Calculated properties

Y2InSe (space group R-3m, #166) by HSE06 → density of electronic states g(E) within roughly 0.2 eV on either side of the Fermi level 0.359 states/eV per atom, mean Fermi speed 6.060 10⁵ m/s
NbRuCu (space group I4mm, #107) by r2SCAN → density of electronic states g(E) within roughly 0.2 eV on either side of the Fermi level 0.624 states/eV per atom, mean Fermi speed 2.089 10⁵ m/s, direction-averaged Drude plasma frequency 2.869 eV, Drude ħω_p (ab-plane component) 2.738 eV, Drude ħω_p (c-axis component) 3.116 eV, directionally averaged resistivity–mean free path product 22.85 10⁻¹⁶ Ω m²